Calculations on potassium triselenide (No. 36) with r2SCAN+rVV10 yield a mean on site force constant (K) of 31 N/m and a mean on site force constant (Se) of 89 N/m.
With DFT (r2SCAN), we obtain for CsBF4 (Pnma) a mean on site force constant (Cs) of 34 N/m, a mean on site force constant (B) of 595 N/m and a mean on site force constant (F) of 214 N/m.
With r2SCAN+rVV10, we obtain for C₄H₉CuNO₃ (No. 14) a mean on site force constant (N) of 788 N/m, a mean on site force constant (H) of 231 N/m, a mean on site force constant (Cu) of 230 N/m, a mean on site force constant (C) of 825 N/m and a mean on site force constant (O) of 387 N/m.
Calculations on Fe2C2N3H3F5 (C2/c) with DFT (r2SCAN) yield a mean on site force constant (Fe) of 241 N/m, a mean on site force constant (C) of 903 N/m, a mean on site force constant (N) of 709 N/m, a mean on site force constant (H) of 241 N/m and a mean on site force constant (F) of 96 N/m.
With DFT (r2SCAN), we obtain for orthorhombic potassium cadmium fluoride a mean on site force constant (K) of 39 N/m, a mean on site force constant (Cd) of 185 N/m and a mean on site force constant (F) of 75 N/m.
With DFT (r2SCAN), we obtain for Na2Dy2B2TeO10 (P21/c) a mean on site force constant (Na) of 43 N/m, a mean on site force constant (Dy) of 262 N/m, a mean on site force constant (B) of 622 N/m, a mean on site force constant (Te) of 765 N/m and a mean on site force constant (O) of 288 N/m.
With DFT (r2SCAN), we obtain for C54 TiGe2 (Fddd) a mean on site force constant (Ti) of 165 N/m and a mean on site force constant (Ge) of 122 N/m.
Calculations on Cd2ZnSe3 (Imm2) with r2SCAN+rVV10 yield a mean on site force constant (Cd) of 92 N/m, a mean on site force constant (Zn) of 94 N/m and a mean on site force constant (Se) of 126 N/m.